Calculated properties

| compound | symmetry | functional | result |
|---|---|---|---|
| CsBr3 | R-3m | DFT (PBEsol) | unit cell volume (hexagonal axes) 680.2 Å³; number of atoms in the cell 12 |
| cadmium manganese sulfide CdMn4S5 | R-3m, #166 | MACE-MPA-0 (machine-learned potential) | unit cell volume (hexagonal axes) 537.8 Å³; number of atoms in the cell 30 |
| Hg7S2Te5 | Cm | DFT-LDA | unit cell volume (28 atoms) 862.9 Å³ |
| CaHfIrAl intermetallic | F-43m, #216 | vdW-DF-C09 | unit cell volume 281.0 Å³; number of atoms in the cell 16; volume per atom 17.57 Å³ |
| mercury thallium lead bromide HgTl2PbBr4 | C2/m, #12 | BEEF-vdW | unit cell volume (Z = 2) 643.2 Å³ |
| α-HScO2 | Pnma | rSCAN | unit cell volume 157.3 Å³; number of atoms in the cell 16 |
| sodium platinum selenide Na2Pt3Se | R-3m, #166 | DFT (PBEsol) | unit cell volume (hexagonal axes) 318.1 Å³; number of atoms in the cell 18 |
| Al2GaP2As | Imm2, #44 | PET-OMat-S (machine-learned potential) | unit cell volume 260.7 Å³; number of formula units Z 2 |
| BAlNSb | Pmm2, #25 | PET-MAD-S 1.6 (machine-learned potential) | unit cell volume 58.49 Å³; number of atoms in the cell 4; volume per atom 14.62 Å³ |
| Mn3AsCl2Br | Pm, #6 | MACE-MPA-0 (machine-learned potential) | unit cell volume (Z = 1) 210.4 Å³ |
| LuMnO2(BO3) | P-1, #2 | r²SCAN+U | unit cell volume (Z = 2) 168.0 Å³ |
| magnesium zinc oxide Mg4Zn3O7 | R-3m, #166 | DFT (PBE) | unit cell volume (hexagonal axes, Z = 3) 413.8 Å³; volume per atom 9.854 Å³ |
| niobium copper germanide NbCuGe | I4/mmm, #139 | r2SCAN meta-GGA | unit cell volume (Z = 4) 177.0 Å³; volume per atom 14.75 Å³ |
| GaSb (gallium antimonide) | Fm-3m, #225 | HISS | unit cell volume 186.3 Å³; number of atoms in the cell 8 |
| zinc scandium oxide ZnSc2O4 | Fd-3m, #227 | DFT (PBEsol) | unit cell volume 657.0 Å³; number of atoms in the cell 56 |
| VMoSi | P-62m | r2SCAN meta-GGA | unit cell volume (Z = 3) 126.2 Å³ |
| Ti2CuGa3 intermetallic | Fmmm, #69 | r2SCAN meta-GGA | unit cell volume (Z = 8) 712.3 Å³ |
| SbSeCl | Cm, #8 | rVV10 | unit cell volume (24 atoms) 690.9 Å³ |
| WMo4S5Se5 | Cm, #8 | SevenNet-0+D3(BJ) (machine-learned potential) | unit cell volume 562.3 Å³; number of formula units Z 2 |
| Ag2HgSnTe3S | Cm | r²SCAN+rVV10 | unit cell volume (Z = 2) 489.9 Å³; volume per atom 30.62 Å³ |
| Ru5Al6 intermetallic | Immm, #71 | r²SCAN+rVV10 | unit cell volume (Z = 2) 311.4 Å³; volume per atom 14.15 Å³ |
| TiO2 | P-31m | r2SCAN meta-GGA | unit cell volume (Z = 3) 91.62 Å³ |
| KAlSiO4 | I-4, #82 | SCAN+rVV10 | unit cell volume (14 atoms) 212.2 Å³; volume per atom 15.16 Å³ |
| GeIn2Te4 | R-3m, #166 | DFT-LDA | unit cell volume (hexagonal axes) 600.9 Å³; number of formula units Z 3 |